We ran DFT-r2SCAN on Ti2FeRu in Fm-3m and found that its density is 7.71 g/cm³, its cohesive energy is 5.60 eV/atom and its states at Fermi level is 0.212 per eV per atom.